Simulation summary

When Cs<sub>3</sub>Cu<sub>2</sub>I<sub>5</sub> [No. 62] is calculated with MS2, the unit cell volume is 1732 Å³ and the number of formula units Z is 4.
When Nb<sub>3</sub>TeCl<sub>7</sub> [No. 164] is calculated with r2SCAN+rVV10, the unit cell volume is 520.3 Å³, the number of formula units Z is 2 and the volume per atom is 23.65 Å³.
When Pd<sub>2</sub>PtTe<sub>4</sub> [No. 166] is calculated with vdW-DF-cx, the unit cell volume (hexagonal axes, 21 atoms) is 484.3 Å³.
When Heusler Ru<sub>2</sub>FeSi is calculated with DFT (PBE), the unit cell volume (16 atoms) is 205.7 Å³.
We ran vdW-DF-cx on B2 RuGa and found that its unit cell volume is 26.84 Å³ and its number of atoms in the cell is 2.
When GeHf<sub>2</sub>N<sub>4</sub> [No. 11] is calculated with PET-OMAD-S+D3(BJ) (machine-learned potential), the unit cell volume (Z = 2) is 198.8 Å³.
We ran BEEF-vdW on Ir3NiCu2 [P4mm] and found that its unit cell volume (Z = 1) is 80.13 Å³.
We ran PET-OMat-S (machine-learned potential) on lithium thiophosphate [No. 121] and found that its unit cell volume is 317.0 Å³ and its number of formula units Z is 2.
When L21 Ni<sub>2</sub>CuSn is calculated with LAK, the unit cell volume (16 atoms) is 219.0 Å³ and the volume per atom is 13.69 Å³.
When Rb<sub>2</sub>PtCd [No. 164] is calculated with r2SCAN meta-GGA, the unit cell volume is 153.2 Å³, the number of formula units Z is 1 and the volume per atom is 38.31 Å³.
When SrCd2Ge2 [I4/mmm] is calculated with r2SCAN meta-GGA, the unit cell volume is 239.4 Å³ and the number of atoms in the cell is 10.
We ran r2SCAN meta-GGA on LiNdTiO<sub>4</sub> [No. 129] and found that its unit cell volume (Z = 2) is 167.4 Å³.
We ran MACE-MPA-0 (machine-learned potential) on TiTa<sub>4</sub> [No. 166] and found that its unit cell volume (hexagonal axes, Z = 3) is 269.7 Å³ and its volume per atom is 17.98 Å³.
We ran MACE-MPA-0 (machine-learned potential) on Li<sub>3</sub>PSO<sub>3</sub> [No. 8] and found that its unit cell volume (Z = 2) is 198.7 Å³ and its volume per atom is 12.42 Å³.
We ran MACE-MPA-0+D3(BJ) (machine-learned potential) on cubic Ba<sub>2</sub>BiTaO<sub>6</sub> [No. 225] and found that its unit cell volume (Z = 4) is 648.7 Å³ and its volume per atom is 16.22 Å³.
We ran DFT (PBEsol) on TaSi<sub>5</sub>Ge<sub>6</sub> [No. 5] and found that its unit cell volume is 528.4 Å³, its number of atoms in the cell is 24 and its volume per atom is 22.02 Å³.
When CsAuZnTe2 [Cmme] is calculated with r2SCAN meta-GGA, the unit cell volume (20 atoms) is 702.6 Å³.
When Y<sub>23</sub>CuAl<sub>8</sub>O<sub>48</sub> [No. 1] is calculated with r2SCAN meta-GGA, the unit cell volume is 1038 Å³, the number of atoms in the cell is 80 and the volume per atom is 12.98 Å³.
We ran r2SCAN+rVV10 on KNbBr<sub>6</sub> [No. 8] and found that its unit cell volume is 537.4 Å³ and its number of formula units Z is 2.
We ran r2SCAN meta-GGA on Ag4BeF6 [Cc] and found that its unit cell volume is 598.4 Å³ and its number of formula units Z is 4.
We ran HSE06 hybrid DFT on SrMn<sub>2</sub>H<sub>6</sub> [No. 191] and found that its unit cell volume is 95.03 Å³, its number of formula units Z is 1 and its volume per atom is 10.56 Å³.
When TiCoGa<sub>5</sub> [No. 123] is calculated with r2SCAN meta-GGA, the unit cell volume (Z = 1) is 104.4 Å³.
We ran r2SCAN meta-GGA on Sc<sub>4</sub>Pd<sub>7</sub>Si<sub>2</sub> [No. 55] and found that its unit cell volume (26 atoms) is 423.0 Å³.
When Er<sub>2</sub>Ni<sub>2</sub>Sn [No. 71] is calculated with DFT (PBEsol) (remark: not the ground state), the unit cell volume is 190.5 Å³ and the number of atoms in the cell is 10.
When BaMgIn [No. 44] is calculated with r2SCAN meta-GGA, the unit cell volume is 405.8 Å³ and the number of formula units Z is 4.
When TiCu<sub>2</sub>Al [No. 225] is calculated with DFT-LDA, the unit cell volume (16 atoms) is 205.2 Å³.
When In<sub>5</sub>N<sub>2</sub>P<sub>2</sub>As [No. 44] is calculated with r2SCAN+D4, the unit cell volume (20 atoms) is 426.5 Å³.
When Sc<sub>3</sub>In<sub>2</sub>GaN<sub>6</sub> [No. 10] is calculated with PET-MAD-S 1.6 (machine-learned potential), the unit cell volume is 137.0 Å³, the number of formula units Z is 1 and the volume per atom is 11.42 Å³.
We ran r2SCAN meta-GGA on LiV<sub>3</sub>O<sub>4</sub> [No. 139] and found that its unit cell volume (Z = 2) is 145.8 Å³.
When Ru<sub>4</sub>Co<sub>5</sub>Ir<sub>3</sub> [No. 5] is calculated with MACE-MPA-0 (machine-learned potential), the unit cell volume is 310.1 Å³ and the number of formula units Z is 2.
We ran MACE-MPA-0+D3(BJ) (machine-learned potential) on Pb<sub>4</sub>HfZrTi<sub>2</sub>O<sub>12</sub> [No. 107] and found that its unit cell volume (40 atoms) is 545.9 Å³.
When K2AlH5 [P4/mmm] is calculated with DFT (PBEsol), the unit cell volume (8 atoms) is 119.6 Å³.